DFT results

Crystal, Symmetry, Theory, Remark, Result
Ta4CoSi, I422, r2SCAN+rVV10, -, conventional cell volume (12 atoms) 187.0 Å³
FeB₃, P2₁/m, r2SCAN, -, volume of the conventional unit cell (Z = 2) 58.08 Å³; volume per atom 7.260 Å³
Sr₂PbTiO₆, P4mm, SevenNet-0 (machine-learned potential), doubtful: it relaxed to a cell whose proportions differ from the given one's by over 8%, unit-cell volume (Z = 1) 153.5 Å³; volume per atom 15.35 Å³
Cr₂B₃, Cmcm, MACE-MPA-0 (machine-learned potential), -, cell volume V (Z = 4) 155.6 Å³
Pt₃Ag₂, R3̄m, EAM (force field), -, "unit cell volume (hexagonal axes, 15 atoms) 229.9 Å³; volume per atom 15.33 Å³"
RaSr₂TeO₆, R3, PBEsol, -, "unit cell volume (hexagonal axes, Z = 3) 467.7 Å³"
WTeO₆, P6/mmm, PBEsol, -, unit cell volume (24 atoms) 354.5 Å³; volume per atom 14.77 Å³
La3Mo2O10, P1, r2SCAN+U, -, conventional cell volume (15 atoms) 215.4 Å³
La₂ScAlO₆, C2/m, HSE06, -, volume of the conventional unit cell (Z = 2) 240.0 Å³; volume per atom 12.00 Å³
ThIrAu, I4/mmm, PBE, -, conventional cell volume (12 atoms) 259.3 Å³; volume per atom 21.61 Å³
MnGeS₃, I4̄2d, r2SCAN+rVV10, -, volume of the conventional unit cell (40 atoms) 892.4 Å³
CuTe, P4₂/mnm, PBEsol, -, unit cell volume (Z = 4) 195.5 Å³